{"formula": "sperrylite (platinum diarsenide)", "xc": "PBEsol", "remark": "without LO-TO splitting", "highest phonon wavenumber at q = 0 (without LO–TO splitting) [cm⁻¹]": 281}
{"formula": "ScPtGa", "sg": "Pnma", "case": "Ta substituting for Sc, 1 in 8", "xc": "r2SCAN", "lattice parameter along the a axis [Å]": 6.265, "b-axis lattice constant [Å]": 4.332, "cell parameter along the c axis [Å]": 7.523, "average distance from the dopant site to its 14 nearest neighbors [Å]": 2.962, "volume change per atom [%]": -1.554}
{"formula": "BaAg2VSeS3", "sg": "P1", "xc": "r2SCAN", "elastic constant C44 [GPa]": 15.4, "elastic constant C55 [GPa]": 13.9, "elastic constant C66 [GPa]": 19.1, "elastic constant C14 [GPa]": 5.5, "elastic constant C15 [GPa]": -4.4, "elastic constant C16 [GPa]": -4.7}
{"formula": "Np2H4S", "sg": "R-3m, No. 166", "xc": "r2SCAN", "net magnetization [Bohr magnetons per atom]": 0.00}
{"formula": "Sc2NbVIr4Sb4", "sg": "I-4", "xc": "r2SCAN", "ρ [g/cm^3]": 10.35, "signed distance to the hull of all other phases (positive above) [meV per atom]": -5, "atomisation energy per atom [eV atom⁻¹]": 5.69}
{"formula": "CaYIr2Ge4", "sg": "Immm, No. 71", "xc": "r2SCAN", "plasma frequency ωp [eV]": 3.35, "root-mean-square Fermi velocity [×10⁵ m/s]": 5.17, "bulk resistivity × electron mean free path [×10⁻¹⁶ Ω m²]": 24.5, "minimum plasma energy ħω_p [eV]": 2.38, "ωp,max [eV]": 4.66, "resistivity–mean free path product along the best axis [×10⁻¹⁶ Ω m²]": 14.0}
{"formula": "NiAg2Mn2O6", "sg": "R3, No. 146", "xc": "SCAN0", "theoretical VBM–CBM gap [eV]": 4.11}
{"formula": "sodium disilicate", "sg": "P2_1/c, No. 14", "case": "mobile electrons", "xc": "r2SCAN+SOC", "maximum power factor per unit relaxation time (PF/τ) at 300 K [×10¹⁰ W/(m K² s)]": 2.9, "maximum power factor per unit relaxation time (PF/τ) at 600 K [×10¹⁰ W/(m K² s)]": 8.6, "maximum power factor per unit relaxation time (PF/τ) at 900 K [×10¹⁰ W/(m K² s)]": 15}
{"formula": "MgNiO3", "sg": "Pnma, No. 62", "xc": "r2SCAN+U", "splitting of the top two valence bands [eV]": 0.00}
{"formula": "NbPtB", "sg": "Cmcm, No. 63", "case": "neutral O interstitial, 30-atom cell", "xc": "r2SCAN", "DOS near EF (about ±0.4 eV) [states/eV per atom]": 0.354}
{"formula": "CsHg3Bi", "sg": "Cmcm, No. 63", "xc": "r2SCAN+rVV10", "ρ [g/cm^3]": 9.57, "signed distance to the hull of all other phases (positive above) [meV per atom]": 9, "atomisation energy per atom [eV atom⁻¹]": 1.36, "DOS at EF [per eV per atom]": 0.34}
{"formula": "zirconium silicate", "sg": "I4_1/amd, No. 141", "case": "H-Al pair (H_i–Al_Si)", "xc": "r2SCAN", "metastable E(0/1−) - E_VBM [eV]": 5.29, "metastable E(1−/2−) - E_VBM [eV]": 3.35}
{"formula": "ZnGaSnAs3", "sg": "Imm2, No. 44", "xc": "LDA", "average volume per atom [Å3/atom]": 24.2}
{"formula": "HfSn2PtS8", "sg": "C2/m, No. 12", "case": "-1.5% biaxial strain in the (100) plane", "xc": "r2SCAN", "softest optical mode frequency at q = 0 (negative if unstable) [cm⁻¹]": -42.32}
{"formula": "Ba3In4Ge4", "sg": "Immm", "xc": "r2SCAN", "maximum ρλ over the transport axes [×10⁻¹⁶ Ω m²]": 40.8}
{"formula": "Mn2Ga3", "sg": "P4_132, No. 213", "xc": "r2SCAN", "largest atomic magnetic moment [Bohr magnetons]": 3.64, "saturation magnetization [T]": 0.00, "absolute value of the spin polarization at EF [%]": 0.00, "energy of the lowest non-ferromagnetic order relative to the ferromagnetic state [meV per magnetic atom]": -60}